First-principles data

cubic CeBe13 (Fm-3c, cubic); r2SCAN; unit cell volume: 1094 Å³; number of formula units Z: 8
monoclinic NaCo(CO3)(PO4) (P2_1, monoclinic); r2SCAN+U; unit cell volume (22 atoms): 273.9 Å³